Computed values

[DFT-r2SCAN] Ca2Zn4Al3Sn (C222): polycrystalline shear wave velocity = 3.264 km/s, Debye temperature (elastic) = 397.2 K